First-principles data

| crystal | space group | system | experiment | theory | result |
|---|---|---|---|---|---|
| Mn₃Co₄ | No. 166 | - | - | PBEsol+DMFT | Sommerfeld coefficient 49.476 mJ/(mol K²) |
| CuC₂N₂Se₂ | No. 2 | in the CuC₂N₂S₂ lattice | - | PBEsol+DMFT | Sommerfeld coefficient 12.320 mJ/(mol K²) |
| (110)-oriented Co₈Si surface | No. 139 | 5.2 Å thin film | - | PBEsol+DMFT | Sommerfeld coefficient 266.67 mJ/(mol K²) |
| ordered Sc₁.₅In₀.₅N | No. 194 | - | - | r2SCAN | gravimetric heat capacity (T = 300 K) 0.455 J/(g K); molar electronic heat capacity Ce 0.6 J/(mol K) |
| Ba4CoNi3Ga8 | Cm | - | - | PBEsol+DMFT | Sommerfeld coefficient 33.95 mJ/(mol K²) |
| RhAlO₃ | No. 194 | - | - | r²SCAN, harmonic, at constant volume | harmonic phonon specific heat Cph at 298 K using the r2SCAN functional 82.0 J/(mol K) |
| AuCuPd₄ | No. 123 | - | - | r2SCAN | energy above hull (E_hull) 13 meV/atom; cohesive energy (E_coh) 4.02 eV per atom; DOS at EF 1.06 per eV per atom; γ_band 15.06 mJ/(mol K²); volumetric mass density 12.84 g/cc; spin-orbit-corrected formation energy per atom -0.070 eV per atom |
| CuMgSi | No. 129 | - | - | r2SCAN | energy above hull (E_hull) 38 meV/atom; cohesive energy (E_coh) 3.58 eV per atom; DOS at EF 0.28 per eV per atom; γ_band 1.98 mJ/(mol K²); volumetric mass density 4.10 g/cc |
| CuRu₂ | No. 139 | - | - | PBEsol+DMFT | Sommerfeld coefficient 6.024 mJ/(mol K²) |
| Y2CuSi | P21/m | - | - | r2SCAN | energy above hull (E_hull) 17 meV/atom; cohesive energy (E_coh) 4.79 eV per atom; DOS at EF 0.51 per eV per atom; γ_band 4.80 mJ/(mol K²); volumetric mass density 5.08 g/cc |
| B2 IrLu | - | - | formation enthalpy = -171 kJ/mol, or -0.886 eV/atom (298 K, high temperature calorimetry) | r2SCAN | energy above hull (E_hull) 0.0 meV/atom; cohesive energy (E_coh) 6.74 eV per atom; DOS at EF 0.31 per eV per atom; γ_band 1.46 mJ/(mol K²); volumetric mass density 16.43 g/cc; spin-orbit-corrected formation energy per atom -1.007 eV per atom |
| BiZr₃ | No. 123 | - | - | r2SCAN | energy above hull (E_hull) 76 meV/atom; cohesive energy (E_coh) 5.09 eV per atom; DOS at EF 0.96 per eV per atom; γ_band 9.08 mJ/(mol K²); volumetric mass density 8.71 g/cc; spin-orbit-corrected formation energy per atom -0.215 eV per atom |
| Y₃AsTe₂ | No. 71 | - | - | r²SCAN+rVV10 | energy above hull (E_hull) 30 meV/atom; cohesive energy (E_coh) 5.20 eV per atom; DOS at EF 0.41 per eV per atom; γ_band 5.76 mJ/(mol K²); volumetric mass density 6.01 g/cc; spin-orbit-corrected formation energy per atom -1.682 eV per atom |
| MnNiRuAl | F-43m | - | - | r2SCAN | energy above hull (E_hull) 41 meV/atom; cohesive energy (E_coh) 4.93 eV per atom; DOS at EF 0.25 per eV per atom; γ_band 2.36 mJ/(mol K²); volumetric mass density 7.91 g/cc |
| Al₄W₃Ge₂ | No. 5 | - | - | r2SCAN | energy above hull (E_hull) 39 meV/atom; cohesive energy (E_coh) 5.20 eV per atom; DOS at EF 0.28 per eV per atom; γ_band 5.85 mJ/(mol K²); volumetric mass density 9.90 g/cc; spin-orbit-corrected formation energy per atom -0.072 eV per atom |
| Cs₂GeSe₃ | No. 12 | - | - | r²SCAN+rVV10, quasi-harmonic to first order, at constant pressure, with the electrons' part, if any | constant-pressure heat capacity Cp at 300 K computed with the r2SCAN functional 148.2 J/(mol K) |